We ran r2SCAN on Cu4 Ga3 Mg1 Y2 (space group #115) and found that its second-order elastic constant C$_{11}$ is 118 GPa, its second-order elastic constant C$_{12}$ is 78.7 GPa, its second-order elastic constant C$_{13}$ is 80.3 GPa, its second-order elastic constant C$_{33}$ is 113 GPa, its second-order elastic constant C$_{44}$ is 36.0 GPa and its second-order elastic constant C$_{66}$ is 41.3 GPa.
We ran PBEsol on Mg2 Mn1 Se3(100) (space group #44) (8.4 Å thick film) (remark: not the ground state) and found that its maximum spin magnetic moment on a single atom is 4.259 Bohr magnetons.
When the PtS$_{2}$/SnS vdW heterojunction is calculated with r²SCAN+rVV10 with HSE06 band edges (remark: this method failed a lab check: barrier for holes), the valence band step from PtS$_{2}$ to SnS is 1.42 eV.
We ran PET-OMat-S (machine-learned potential) on Ni2MnSb (space group Pm-3m) and found that its bulk modulus B$_{0}$ is 121 GPa.
We ran Boltzmann equation in r²SCAN on RbBaSnNbO6 (space group P63mc) and found that its wave-like tunneling fraction of the lattice thermal conductivity at room temperature from the Boltzmann transport equation with r2SCAN is 22.00 %, its lattice thermal conductivity anisotropy ratio κ$_{max}$/κ$_{min}$ at room temperature (BTE, r2SCAN) is 1.16, its smallest principal value of the lattice thermal conductivity tensor at room temperature from the Boltzmann transport equation with r²SCAN is 1.69 W m⁻¹ K⁻¹, its average phonon linewidth-to-frequency ratio at room temperature from the Boltzmann transport equation with r2SCAN is 5.90 % and its r2SCAN direction-averaged lattice thermal conductivity κ$_{L}$ at room temperature is 1.8 W m⁻¹ K⁻¹.
When non-crystalline HfO$_{2}$-SiO$_{2}$ (molar ratio 88:12) is calculated with r²SCAN+rVV10 (remark: a learned potential made the glass), the harmonic vibrational heat capacity per unit mass at 500 K is 0.342 J g⁻¹ K⁻¹ and the harmonic vibrational heat capacity per unit mass at 600 K is 0.355 J g⁻¹ K⁻¹.
We ran LDA on Mg2Cd2HgTe5 (space group Imm2) (-0.8% biaxial strain in the (100) plane) and found that its calculated E$_{g}$ (direct) is 0.832 eV.
We ran r2SCAN on Pd3 Sc1 Sn4 Sr2 (space group #115) (remark: metallic, and in good metals electrons carry most of the heat) and found that its B/G is 3.33, its v$_{l}$ is 3.81 km/s, its transverse speed of sound is 1.76 km/s, its average sound velocity is 1.99 km/s, its Debye temperature θ$_{D}$ is 204 K and its minimum lattice thermal conductivity κ$_{min}$ is 0.49 W m⁻¹ K⁻¹.
We ran SevenNet-l3i5+D3(BJ) (machine-learned potential) on Bi1 I2 Lu1 O2 (space group #99) and found that its c$_{44}$ is 9.72 GPa and its Poisson's ratio from the Hill-averaged bulk and shear moduli is 0.271.
We ran r²SCAN+rVV10 with HSE06 band edges on F on Se's site in Zn4TeSe3 (space group R3m) (site 3a at 0 0 0.56, in the growth that favours it most) and found that its formation energy (charge +1, Fermi level at VBM) is 0.86 eV and its formation energy (charge -1, Fermi level at VBM) is 2.88 eV.
When Al1 Co1 Cu1 O4 (space group #91) is calculated with HSE06, the max. abs. magnetic moment per Co atom (within atomic spheres) is 2.46 Bohr magnetons, the max. abs. magnetic moment per Cu atom (within atomic spheres) is 1.06 Bohr magnetons and the max. abs. magnetic moment per O atom (within atomic spheres) is 0.24 Bohr magnetons.
We ran r²SCAN shifted to the HSE06 gap on O4 Sb1 Y1 (space group #2) and found that its long-wavelength limit of the optical refractive index n$_{∞}$ is 1.94, its high-frequency dielectric constant is 3.75, its n(589 nm) is 1.97, its static electronic birefringence is 0.042, its Δn(589 nm) is 0.043 and its Abbe number V$_{d}$ is 41.
We ran r²SCAN+rVV10 on CrTaS4 (space group P2/m) and found that its unscreened plasma frequency is 0.50 eV, its √⟨v_F²⟩ is 2.20 ×10⁵ m/s, its resistivity–mean free path product (ρλ) is 475 ×10⁻¹⁶ Ω m², its smallest principal plasma frequency is 0.23 eV, its largest principal plasma frequency is 0.73 eV and its best-axis ρλ is 262 ×10⁻¹⁶ Ω m².
We ran r2SCAN on BaSr4Au2O8 (space group I4/mmm) (at 300 K) and found that its cutoff frequency for 50% of the phonon heat transport is 48 cm⁻¹ and its cutoff frequency for 90% of the phonon heat transport is 189 cm⁻¹.
We ran r2SCAN on Al1 F6 Li1 Rb2 (space group #166) and found that its E$_{g}$ (r2SCAN, no SOC) is 8.50 eV.
We ran HSE06 on Sb1 Sr1 Ti1 (space group #139) ((110) in-plane biaxial strain of +1%) and found that its V/N is 28 Å³ per atom.
When La3 O1 Zr1 (space group #221) is calculated with r²SCAN+rVV10, the ρ is 6.69 g/cm3, the decomposition energy (negative if stable) is 87 meV/atom and the N(E$_{F}$) is 0.94 per eV per atom.
When the Y$_{\mathrm{i}}$ defect in X2 phase YSO (in the growth limit that most favours this defect) is calculated with r²SCAN with HSE06 band edges (remark: further charges may be stable), the formation energy with the Fermi level at midgap is 1.38 eV.
We ran r2SCAN on B2 Ba2 Cl1 Gd1 O6 (space group #11) and found that its maximum spin moment within an atomic sphere is 6.86 Bohr magnetons.
When In3 La1 S6 (space group #11) is calculated with r2SCAN, the rms displacement u$_{rms}$ of S along [100] at T = 298 K is 0.098 Å, the root mean square displacement (RMSD) of S along the crystallographic b axis at 298 K is 0.095 Å and the u$_{rms}$ of S along c at 298 K is 0.102 Å.
We ran r²SCAN with HSE06 band edges on Cu vacancy in stannite CuZn2GaSe4 (space group I-42m) and found that its (0/−1) thermodynamic transition level above the valence band edge is 0.06 eV and its (0/−1) thermodynamic transition level below the conduction band edge is 1.74 eV.
When Na2HgSnSeS3 (space group P1) is calculated with r2SCAN, the mean electronic dielectric constant ε$_{∞}$ is 4.790 and the orientationally averaged refractive index in the long-wavelength limit is 2.189.
When C14H11FN2OS (space group P-1) is calculated with r²SCAN+rVV10, the shortest C–S distance is 1.67 Å.
We ran r²SCAN+rVV10 on non-crystalline Si$_{0.67}$Mg$_{0.33}$O$_{0.85}$N$_{0.55}$ (remark: a learned potential made the glass) and found that its mass density is 2.855 g/cm3, its Young's modulus of elasticity is 140.748 GPa, its average cation coordination is 4.219, its avg. bond length is 1.825 Å and its formation energy per atom is -2.200 eV/atom.
We ran r2SCAN on Ac2 Cs5 F12 (space group #12) and found that its average Bader charge of Cs is 0.92 e, its average Bader charge of Ac is 2.47 e and its average Bader charge of F is -0.80 e.
We ran r²SCAN + SOC on Ba1 Tl2 (space group #194) (remark: The undoped crystal's own electrons and holes change the coefficient by 10 μV/K or more up to 10²⁰ per cm³ at 300 K, up to 10²⁰ at 600 K and up to 10²¹ at 900 K, and the second set's often at heavier doping and lower temperature too. Those values, of which some even have their sign reversed, hang on the overlap, and on giving electrons and holes the same relaxation time. r2SCAN can close a real gap. HSE06 gives these bands no gap) and found that its carrier concentration n = p in the undoped material at room temperature is 1e+20 cm^-3, its carrier concentration n = p in the undoped material at 600 K is 1.7e+20 cm^-3 and its carrier concentration n = p in the undoped material at 900 K is 2.7e+20 cm^-3.
When C$_{16}$H$_{10}$ClN$_{3}$O$_{2}$Zn (space group #11) is calculated with r²SCAN+rVV10, the second-order elastic constant C$_{46}$ is -5.1 GPa.
When Li3MgCu2GaSi (space group P-4m2) is calculated with r2SCAN, the ρ is 4.21 g/cm3, the decomposition energy (negative if stable) is 23 meV/atom, the atomization energy per atom is 2.98 eV/atom and the N(E$_{F}$) is 0.22 per eV per atom.
When Ga1 Se2 Y3 (space group #12) is calculated with PET-OMat-S (machine-learned potential), the bulk modulus B$_{0}$ is 61 GPa.
When Ba1 Li2 Se2 (space group #164) is calculated with PBEsol, the ε$_{s}$ is 10.
When Au1 Cu2 Zn1 (space group #25) is calculated with HSE06 (remark: doubtful: it includes the strain energy of another functional's geometry), the formation energy from the elements is -0.1 eV/atom.
We ran HSE06 on Ba1 Mg2 O7 Ti2(100) (space group #44) (outermost layer Ba1 Mg2 O7 Ti2, subsurface Ba1 Mg2 O7 Ti2, from the bulk band edges) and found that its E$_{vac}$ − E$_{CBM}$ is 1.9 eV.